When Bi4SiSe7 [P-3m1, #164] is calculated with r2SCAN+SOC (remark: The undoped crystal's own electrons and holes change the coefficient by 10 μV/K or more up to 10¹⁹ per cm³ at 300 K, up to 10²⁰ at 600 K and up to 10²¹ at 900 K, and the second set's often at heavier doping and lower temperature too. Those values, of which some even have their sign reversed, hang on the gap, and on giving electrons and holes the same relaxation time. r2SCAN usually makes a gap too narrow. HSE06 gives these bands a gap of 0.22 eV), the undoped conductivity σ along lattice vector a divided by scattering time τ at 300 K is 0.27 ×10¹⁸ per Ω m s, the undoped conductivity σ along lattice vector a divided by scattering time τ at 600 K is 2.1 ×10¹⁸ per Ω m s and the undoped conductivity σ along lattice vector a divided by scattering time τ at 900 K is 4.9 ×10¹⁸ per Ω m s.